Computed values

At the r²SCAN level, Y2Co5Ge4 in Fmmm shows a bulk resistivity times mean free path along the axis where the product is largest of 34.6 ×10⁻¹⁶ Ω m².
At the r²SCAN level, Ca2RuSbO6 in P2_1/c shows a mean force-constant self-term for Ca of 132 N/m, a mean force-constant self-term for Ru of 401 N/m, a mean force-constant self-term for Sb of 533 N/m and a mean force-constant self-term for O of 190 N/m.
According to r²SCAN, V2C on β-Ga2O3(100) has an energy per unit interface area of -1.04 J/m2.
According to r²SCAN, ThPdAl in P-62m has a main component Vzz of the EFG tensor at Th of -24.9 ×10²¹ V/m², a Th-site field-gradient asymmetry parameter of 0.79, a magnitude of the Th quadrupole coupling constant of 1870 MHz, a highest Th NQR frequency of 512 MHz, a main component Vzz of the EFG tensor at Al of 0.79 ×10²¹ V/m² and an Al-site field-gradient asymmetry parameter of 0.80.
At the r²SCAN level, K2BaMo2O8 in R-3m shows an occupation n_2p per O atom of 4.9 and a DOS-weighted average of E − E_VBM over occupied O 2p states of -1.39 eV.
According to r²SCAN, RbGdMnTe3 in Cmcm has a paramagnetic Curie temperature θp of -100 K.
According to r²SCAN, CuSbSe in Pnma has a Pugh's ratio B/G of 2.36, a longitudinal wave velocity of 3.92 km s⁻¹, a shear-wave speed cs of 2.04 km s⁻¹, a Debye-averaged speed of sound of 2.29 km s⁻¹, a TD of 233 K and a minimum phonon thermal conductivity of 0.52 W/(m K).
At the PBEsol level, ScGaN2 in R-3m shows a lowest Γ-point phonon frequency excluding acoustic modes (imaginary reported as negative) of 109.3 1/cm.
At the r²SCAN level, Sr5TaN5 in Pbcm shows an E above hull of 0.0 meV per atom, an atomization energy per atom of 4.85 eV atom⁻¹, a density of 5.44 g/cm^3 and a SOC-corrected formation energy of -1.134 eV atom⁻¹.
According to r2SCAN+rVV10, C22H13IO2 in P-1 has an electron effective mass m* of 6.60 m0.
According to r2SCAN+rVV10 with HSE06 band edges, chlorine-site oxygen in TaI2Cl2 in Immm has an E(+1/0) - E_VBM of 0.54 eV, an E_CBM - E(+1/0) of 1.46 eV, an E(0/-1) - E_VBM of 1.17 eV and an E_CBM - E(0/-1) of 0.83 eV.
At the r²SCAN level, Pt2SeS in P-4m2 (T = 600 K) shows a lattice thermal conductivity along the a axis of 23 W/(m K), a κL along b of 23 W/(m K) and a κL,c of 20 W/(m K).